Simulation summary

We ran r2SCAN on CrMn6B2 (Immm) and found that its volume of the conventional unit cell (Z = 4) is 415.4 Å³.

When NaCsH2O2 (Pm) is calculated with PBE+D3, the unit cell volume is 110.1 Å³, the number of formula units Z is 1 and the volume per atom is 18.35 Å³.

We ran MS1 on TiBi2CaO6 (R3) and found that its volume of the conventional unit cell (hexagonal axes) is 429.6 Å³ and its number of formula units Z is 3.

When NbTa2ZrN4 (P2/m) is calculated with MACE-MPA-0 (machine-learned potential), the conventional cell volume is 90.40 Å³ and the number of formula units Z is 1.